Computed values

With r2SCAN, we obtain for tetragonal Ir5CuGa4 [P4/mmm] a closest Ir–Ga contact distance of 2.54 angstrom and a closest Ir–Cu contact distance of 2.61 angstrom.
Calculations on holes in CaLa2S2F4 [I4/mmm] with r²SCAN + spin-orbit coupling yield a max. power factor/τ (Seebeck magnitude ≥ 100 μV/K, T = 300 K) of 8.2 ×10¹⁰ W/(m K² s).